Calculated properties

| Compound | Symmetry | Case | Functional | Result |
|---|---|---|---|---|
| Pd6SbTe2 | I4mm, tetragonal | (001) in-plane biaxial strain of +1%, no out-of-plane cell relaxation | PBEsol+DMFT | electronic heat capacity coefficient γ 8.964 mJ/(mol K²) |
| Na2CN2 | C2/m | - | r2SCAN | vibrational entropy (50 K) 5.5 J/(mol K); vibrational entropy (100 K) 26.5 J/(mol K); vibrational entropy (200 K) 71.5 J/(mol K); vibrational entropy (298 K) 106.0 J/(mol K); vibrational entropy (600 K) 176.5 J/(mol K); vibrational entropy (1000 K) 234.0 J/(mol K) |
| MgAg12In3 | P4/mmm | - | r2SCAN | energy above hull 9 meV/atom; cohesive energy 2.77 eV/atom; states at Fermi level 0.28 per eV per atom; unenhanced Sommerfeld coefficient 10.7 mJ/(mol K²); density 9.52 g/cm³ |
| YFe2GeSi | I4mm | - | r2SCAN | energy above hull 8 meV/atom; cohesive energy 4.93 eV/atom; states at Fermi level 0.27 per eV per atom; unenhanced Sommerfeld coefficient 3.20 mJ/(mol K²); density 6.20 g/cm³ |
| AlY7 | Fm-3m, cubic | - | r2SCAN | energy above hull 140 meV/atom; cohesive energy 4.04 eV/atom; states at Fermi level 0.69 per eV per atom; unenhanced Sommerfeld coefficient 13.04 mJ/(mol K²); density 4.38 g/cm³ |
| NiPdLa2Sb2 | P-6m2, hexagonal | - | PBEsol+DMFT | electronic heat capacity coefficient γ 6.306 mJ/(mol K²) |
| CoMnB2 | Pmn2_1, orthorhombic | - | r2SCAN, quasi-harmonic to first order, at constant pressure, with the electrons' part, if any | heat capacity at constant pressure at 300 K by r2SCAN 74.8 J/(mol K) |
| Ce2ONS | P3m1, trigonal | - | r2SCAN | energy above hull 0.0 meV/atom; cohesive energy 6.39 eV/atom; states at Fermi level 0.95 per eV per atom; unenhanced Sommerfeld coefficient 11.20 mJ/(mol K²); density 6.22 g/cm³ |